Computed values

[r2SCAN+rVV10] KIn(C2O4)2·4H2O [I4_1/a]: energy above hull = 38 meV/atom, cohesive energy = 4.66 eV/atom, density = 2.51 g/cm³